Simulation summary

TaMoCo in Ima2; r2SCAN; mean Bader basin volume (Ta): 14.6 Å³; mean Bader basin volume (Mo): 16.1 Å³; mean Bader basin volume (Co): 13.0 Å³
La10Sb3Te3 in P-62m; r²SCAN+rVV10; resistivity times mean free path along worst axis: 40.5 ×10⁻¹⁶ Ω m²
CsSmS₂ in R3̄m, no. 166, mobile electrons; HSE06; highest power factor over relaxation time (300 K): 11 ×10¹⁰ W/(m K² s); highest power factor over relaxation time (600 K): 31 ×10¹⁰ W/(m K² s); highest power factor over relaxation time (900 K): 54 ×10¹⁰ W/(m K² s)
Sr₂SnSb₂ in P4/mbm, no. 127; r²SCAN+rVV10; states at the Fermi level: 0.51 per eV per atom
Ba2NpI8 in C2/m; r²SCAN+U; magnetic moment: 0.00 μB/atom
PuF4 in Fmmm; r²SCAN+rVV10; nearest neighbours (Pu–F): 2.17 Å
Cu2MnO4 in I41/amd; r²SCAN+U shifted to the HSE06 gap; calculated onset above band gap: 0.13 eV; onset of direct absorption at 10 per μm: 1.97 eV; direct absorption at 589 nm: 39 per μm; efficiency of an ideal solar cell 0.5 μm thick by direct absorption: 27.6 %
HfNi15Zn4 in P4/mmm; r2SCAN; states at the Fermi level per eV per atom of its element (Hf 5d): 0.25; states at the Fermi level per eV per atom of its element (Ni 3d): 0.64; states at the Fermi level per eV per atom of its element (Zn 3d): 0.020